DFT results

r²SCAN run on monoclinic Fr2RbBiF6 in P2_1/c finished: unit cell volume (Z = 2) = 476.8 Å³
r²SCAN run on ZrCu4Zn5 in P4/mmm finished: volume of the unit cell (Z = 1) = 136.0 Å³, volume per atom = 13.60 Å³
r²SCAN run on tetragonal Ta4WFe in P4/mmm finished: cell volume = 98.82 Å³, number of atoms in the cell = 6
r²SCAN run on rhombohedral Cs2Na2HgSb2 in R-3m finished: unit cell volume (hexagonal axes, Z = 3) = 947.4 Å³, volume per atom = 45.11 Å³
r2SCAN+U run on monoclinic LiFeF4 in P2/c finished: cell volume V (12 atoms) = 142.4 Å³
r²SCAN run on InB3N4 in Cm finished: volume of the conventional unit cell = 139.0 Å³, number of atoms in the cell = 16
r²SCAN run on tetragonal CrNiRh in P4mm finished: volume of the conventional unit cell = 75.12 Å³, number of formula units Z = 2
GGA-PBEsol run on trigonal CsInMo2O8 in P-3m1 finished: cell volume (Z = 1) = 240.4 Å³, volume per atom = 20.03 Å³
r²SCAN run on rhombohedral Nb3Mo3PtAl in R3 finished: unit cell volume (hexagonal axes) = 390.8 Å³, number of formula units Z = 3, volume per atom = 16.28 Å³
r²SCAN run on ErNiGe2 in Immm finished: cell volume V (32 atoms) = 547.5 Å³
MS2 run on rhombohedral Tl2ClBr in R-3m finished: cell volume V (hexagonal axes) = 413.8 Å³, number of formula units Z = 3, volume per atom = 34.49 Å³
r²SCAN run on trigonal YZr2N3 in P-3m1 finished: unit cell volume = 76.62 Å³, number of atoms in the cell = 6
GFN1-xTB (tight binding) run on In5AlN6 in P3m1 finished: volume of the conventional unit cell (12 atoms) = 198.6 Å³
HSE run on orthorhombic CdZn(NH2)F3 in Pmn2_1 finished: cell volume (16 atoms) = 211.4 Å³
PET-OMAD-S (machine-learned potential) run on rhombohedral Y2In2AlN5 in R-3m finished: cell volume V (hexagonal axes, Z = 3) = 371.2 Å³, volume per atom = 12.37 Å³
r2SCAN+rVV10 run on trigonal Pd3As2S8 in P-3m1 finished: unit-cell volume (13 atoms) = 306.7 Å³
r²SCAN run on orthorhombic ErMgNi in Cmcm finished: cell volume V (12 atoms) = 245.4 Å³
r²SCAN run on orthorhombic Sc2TaNbO8 in Immm finished: volume of the unit cell = 286.4 Å³, number of formula units Z = 2
MACE-MPA-0 (machine-learned potential) run on Si2GeO6 in Cc finished: volume of the unit cell = 500.9 Å³, number of formula units Z = 4
r²SCAN run on monoclinic Ag6In in C2/m finished: unit cell volume = 250.6 Å³, number of atoms in the cell = 14, volume per atom = 17.90 Å³
r²SCAN run on monoclinic Y2Mo4O15 in P2_1/c finished: cell volume V (42 atoms) = 668.2 Å³
GGA-PBEsol run on inverse Heusler Mn2CoGa in F-43m (remark: doubtful) finished: volume of the conventional unit cell = 181.7 Å³, number of atoms in the cell = 16
r²SCAN run on Ta5Pt2Ge in I4/mcm finished: unit-cell volume = 539.8 Å³, number of atoms in the cell = 32
optB88-vdW run on orthorhombic boron nitride (BN) in Fmm2 finished: cell volume V = 72.60 Å³, number of formula units Z = 4